formula; symmetry; system; method; result
RaYCuSe3; Cmcm; -; r²SCAN+rVV10; "hole mass (along a) 0.39 m_e; hole mass (along c) 1.2 m_e; hole mass (along b) 1.7 m_e"
C14H7O3N2Cl2F; P-1; -; r²SCAN+D4; bulk modulus 11 GPa
Ca₄PdGe₃; Pmm2, orthorhombic; -; r2SCAN; "elastic constant (C11) 80.1 GPa; elastic constant (C12) 27.0 GPa; elastic constant (C13) 35.7 GPa; elastic constant (C22) 93.0 GPa; elastic constant (C23) 27.4 GPa; elastic constant (C33) 88.8 GPa"
CoGeF₄; C2/c, monoclinic; at 3 GPa; HISS; net magnetic moment 0.50 μB/atom